DFT results

ErY3Cu4Ge4 in P-3m1, trigonal
functional: r2SCAN+rVV10
unit cell volume: 226.2 Å³
number of formula units Z: 1

Na2SrSnSe4 in I-42m
functional: rMS-RPBEl
unit cell volume (16 atoms): 494.4 Å³
volume per atom: 30.90 Å³

Li2MgSnSe3S in Pc, monoclinic
functional: SevenNet-0 (machine-learned potential)
unit cell volume (Z = 2): 408.6 Å³
volume per atom: 25.54 Å³

KCuO in I4/mmm, tetragonal
functional: GGA-PBEsol
unit cell volume (24 atoms): 464.5 Å³

PdNiGe2 in Pmn21, orthorhombic
functional: GGA-PBE
unit cell volume: 121.9 Å³
number of atoms in the cell: 8

delta-TiH2 in Fm-3m, cubic
functional: SCAN
unit cell volume: 84.72 Å³
number of formula units Z: 4

TiCoRhSi in Cmmm
functional: GGA-PBEsol
unit cell volume (Z = 8): 400.7 Å³

AsI3 in R-3, rhombohedral
functional: GGA-PBE
remark: it relaxed far from the starting structure
unit cell volume (hexagonal axes, Z = 6): 1048 Å³

Rb2NpCl4F2 in C2/m, monoclinic
functional: r2SCAN+U
unit cell volume (Z = 2): 491.2 Å³

WVS4 in P-6m2
functional: PBE+D3(BJ)
unit cell volume: 101.7 Å³
number of atoms in the cell: 6

Tl2BaSnTe4 in I-42d, tetragonal
functional: r2SCAN+rVV10
unit cell volume: 1198 Å³
number of formula units Z: 4

YPt2Be2 in I4/mmm, tetragonal
functional: DFT-LDA
unit cell volume (Z = 2): 143.9 Å³

Sr2HfRuO6 in P4/mmm, tetragonal
functional: GGA-PBE
unit cell volume: 132.8 Å³
number of formula units Z: 1

Mo3AlCN in P-3m1, trigonal
functional: GGA-PBEsol
unit cell volume: 143.9 Å³
number of formula units Z: 2
volume per atom: 11.99 Å³

Au2SnBi in Pmma
functional: GGA-PBEsol
unit cell volume: 191.4 Å³
number of formula units Z: 2
volume per atom: 23.93 Å³

Mo2Ru4AgAl in R-3m
functional: MACE-MPA-0 (machine-learned potential)
unit cell volume (hexagonal axes, Z = 3): 352.6 Å³